Computed values

Crystal, Symmetry, Theory, Remark, Result
Ru₂MoSc₃, P4/mmm, PET-OMAD-S (machine-learned potential), -, unit-cell volume (Z = 1) 99.06 Å³; volume per atom 16.51 Å³
Au₂O₃, Fdd2, r2SCAN, -, unit-cell volume 530.8 Å³; number of atoms in the cell 40
WSSe, Pnnm, rev-vdW-DF2, -, unit-cell volume (12 atoms) 231.9 Å³; volume per atom 19.33 Å³
RhNiLa₂O₆, P2₁/c, r2SCAN+U, -, unit-cell volume (20 atoms) 245.8 Å³; volume per atom 12.29 Å³
SbCu, P6₃/mmc, PBEsol, -, unit-cell volume 75.38 Å³; number of formula units Z 2; volume per atom 18.84 Å³
rhombohedral BaBiO3, R-3, LDA, -, "unit-cell volume (hexagonal axes, 30 atoms) 490.0 Å³; volume per atom 16.33 Å³"
Hf3Zr3Ru4Ir2, P4/mmm, PBEsol, -, unit-cell volume 202.5 Å³; number of formula units Z 1
ZnMg₂S₂Se, Cmc2₁, PBEsol, -, unit-cell volume 540.5 Å³; number of formula units Z 4; volume per atom 22.52 Å³
Ca6MgCu22, I4mm, r2SCAN, -, unit-cell volume (Z = 2) 927.4 Å³; volume per atom 15.99 Å³
NaReS4, I41/amd, SevenNet-0 (machine-learned potential), doubtful: it relaxed to a cell whose proportions differ from the given one's by over 8%, unit-cell volume (Z = 4) 620.6 Å³; volume per atom 25.86 Å³
LaBi2FeO6, R3, PET-OMat-S (machine-learned potential), -, "unit-cell volume (hexagonal axes, Z = 3) 461.6 Å³"
Co₄Fe₂MnTaAs₄, Pm, SevenNet-l3i5 (machine-learned potential), -, unit-cell volume (Z = 1) 153.4 Å³; volume per atom 12.78 Å³
SnAl₃In₂Sr₅, P6̄m2, r2SCAN, -, unit-cell volume (Z = 1) 330.7 Å³
Sc₂YN₃, P3̄m1, PET-MAD-S 1.6 (machine-learned potential), -, unit-cell volume 74.36 Å³; number of atoms in the cell 6; volume per atom 12.39 Å³
BAl₂AsSb₂, I4̄m2, PET-OMAD-S+D3(BJ) (machine-learned potential), -, unit-cell volume 269.2 Å³; number of formula units Z 2
Fe₂MnS₄, I4̄, r2SCAN, -, unit-cell volume 298.1 Å³; number of atoms in the cell 14
Bi₂Ta₂O, P2₁, r2SCAN+rVV10, -, unit-cell volume 1841 Å³; number of atoms in the cell 80; volume per atom 23.01 Å³
SeO₂, Ama2, PBEsol, -, unit-cell volume 178.2 Å³; number of atoms in the cell 12
Li4MnVW2O12, P1, r2SCAN+U, -, unit-cell volume 199.2 Å³; number of atoms in the cell 20
PrPt, Pnma, PBEsol, -, unit-cell volume (8 atoms) 189.8 Å³
PdNa₃O₂, Ibam, r2SCAN, -, unit-cell volume (Z = 4) 328.8 Å³
NbTi₇C₄, R3m, r2SCAN, -, "unit-cell volume (hexagonal axes, 36 atoms) 484.4 Å³"
Mo2NiAg, Pmm2, PBEsol, -, unit-cell volume 57.56 Å³; number of atoms in the cell 4
AuTa₆Sb, P4̄m2, HSE06, -, unit-cell volume (Z = 2) 288.2 Å³